formula & space group & theory & result \\
\hline
ordered Sn$_{0.4}$Ge$_{0.6}$ & R3m & PET-OMAD-S (machine-learned potential) & conventional cell volume (hexagonal axes, 30 atoms) 821.8 Å³ \\
MgZnSe2 & I-42d & DFT (PBEsol) & conventional cell volume 387.7 Å³; number of atoms in the cell 16 \\
TiNi2 & P63/mmc & MEAM (force field) & conventional cell volume 153.2 Å³; number of atoms in the cell 12; volume per atom 12.76 Å³ \\
Tb3V2B10 & P6/mmm & DFT (PBE) & conventional cell volume (Z = 1) 153.3 Å³ \\
Sr$_{2}$H$_{2}$IBr & P2$_{1}$/m & r2SCAN+rVV10 & conventional cell volume (12 atoms) 282.4 Å³ \\
Cd8S2Se3Te3 & Pmm2 & SevenNet-0 (machine-learned potential) & conventional cell volume 431.6 Å³; number of formula units Z 1 \\
SbP$_{4}$O$_{12}$ & P2$_{1}$ & r2SCAN meta-GGA & conventional cell volume 506.6 Å³; number of formula units Z 2 \\
Lu$_{2}$GeMoO$_{8}$ & I$\bar{4}$ & HSE06 hybrid DFT & conventional cell volume (Z = 2) 276.3 Å³ \\